Simulation summary

Within DFT-HSE06, rhombohedral Na2Li2BaP2 (R-3m, rhombohedral) is found to have a unit cell volume (hexagonal axes, 21 atoms) of 466.5 Å³ and a volume per atom of 22.21 Å³.